Computed values

At the r²SCAN level, CoNi₆Pd (Fm-3m) shows a cell volume V of 361.0 Å³ and a number of atoms in the cell of 32.
At the r²SCAN level, Nb₆V₃Ni₃C₂ (Imm2) shows a cell volume V (56 atoms) of 763.8 Å³ and a volume per atom of 13.64 Å³.
At the HSE level, CdZn₄Se₄S (R3m) shows a unit cell volume (hexagonal axes) of 709.2 Å³ and a number of formula units Z of 3.
According to GGA-PBEsol, Sc2ZrAuCu2Al3 (Amm2) has a conventional cell volume of 305.4 Å³ and a number of atoms in the cell of 18.
At the GGA-PBEsol level, chalcopyrite zinc silicon diphosphide (I-42d) shows a unit cell volume (Z = 4) of 299.8 Å³.
According to GGA-PBEsol, CdWN₂ (P6₃mc) has a unit cell volume of 94.81 Å³, a number of formula units Z of 2 and a volume per atom of 11.85 Å³.
At the GGA-PBEsol level, WMo₂Ni₂ (I4mm) shows a volume of the conventional unit cell (10 atoms) of 133.9 Å³.
At the r²SCAN level, distrontium copper trioxide (Immm) shows a unit-cell volume (Z = 2) of 173.6 Å³.
According to EAM (force field), TaPtNi₂ (P4/mmm) has a volume of the conventional unit cell (4 atoms) of 52.33 Å³.
According to GGA-PBE, NbMoN2 (Pnnm) has a unit cell volume of 83.72 Å³, a number of formula units Z of 2 and a volume per atom of 10.46 Å³.
At the HISS level, Zr₆GaSb₂ (P-62m) shows a cell volume V (9 atoms) of 195.5 Å³.
According to r²SCAN, Cs2SrSi4 (P213) has a volume of the conventional unit cell (28 atoms) of 951.4 Å³.
At the r2SCAN+rVV10 level, TiGeTe₆ (C2/m) shows a unit-cell volume of 953.0 Å³ and a number of formula units Z of 4.
At the GGA-PBEsol level, Hf3Nb2Al3 (P63/mcm) shows a unit cell volume of 294.7 Å³ and a number of atoms in the cell of 16.
At the SevenNet-0 (machine-learned potential) level, Sr₃LaBi₂ (Immm) shows a unit cell volume (Z = 2) of 470.5 Å³.
At the r2SCAN+U level, Zn₂FeScO₅ (P6₃/mmc) shows a unit cell volume of 207.7 Å³ and a number of atoms in the cell of 18.
According to r2SCAN+D3(BJ), C₂₈H₁₄Cl₂N₄ (P-1) has a cell volume of 509.3 Å³ and a number of formula units Z of 1.
At the HSE level, TlMoCl₆ (Cm) shows a unit cell volume (16 atoms) of 513.3 Å³.
At the r²SCAN level, PbIn₆Hf(BO₃)₈ (R-3) shows a cell volume (hexagonal axes) of 1312 Å³ and a number of formula units Z of 3.
At the GGA-PBEsol level, ScRhGe (Pnma) shows a cell volume V of 195.6 Å³, a number of atoms in the cell of 12 and a volume per atom of 16.30 Å³.
According to rigid-ion Morse (force field), LiErO2 (I41/amd) (remark: doubtful: it relaxed to a cell whose proportions differ from the given one's by over 8%) has a unit-cell volume of 187.5 Å³ and a number of formula units Z of 4.
At the r²SCAN level, Ag₄Au₃Ga (Immm) shows a cell volume of 276.8 Å³ and a number of atoms in the cell of 16.
According to LDA, CaNi₂Si₂ (I4/mmm) has a unit cell volume (10 atoms) of 145.1 Å³.
According to r²SCAN, BaPtCd₂ (Cmcm) has a volume of the unit cell of 418.2 Å³, a number of formula units Z of 4 and a volume per atom of 26.14 Å³.